DFT-r2SCAN predicts that Y6N5F (space group C2/m) has a phonon-limited resistivity at 300 K along the best direction in r2SCAN, with any correction for spin-orbit coupling of 17.64 μΩ cm.